Task: estimate the DFT (r2SCAN) result for Au [Fm3̄m, no. 225].
Answer: elastic tensor component C44 26.23 GPa, Poisson's ratio (Voigt–Reuss–Hill average) 0.443, longitudinal sound velocity v_l (polycrystalline) 3.107 km/s, transverse acoustic velocity v_T in polycrystalline form 0.996 km/s and elastic Debye temperature θ_D 129.9 K
Experimentally, Au (Fm-3m) has a C44 of 42 GPa (fcc, 298 K), a Poisson's ratio of 0.42 (hard drawn), a longitudinal speed of sound of 3.24 km/s (approximate), a transverse speed of sound of 1.2 km/s (approximate) and a Debye temperature of 170 K (fcc, 298 K).

Q: What does SevenNet-l3i5 (machine-learned potential) give for Li₂TeF₆ [P312, no. 149]?
A: The elastic tensor component C44 is 7.72 GPa, the Poisson's ratio (Voigt–Reuss–Hill average) is 0.404, the longitudinal sound velocity v_l (polycrystalline) is 3.357 km/s, the transverse acoustic velocity v_T in polycrystalline form is 1.345 km/s and the elastic Debye temperature θ_D is 194.1 K.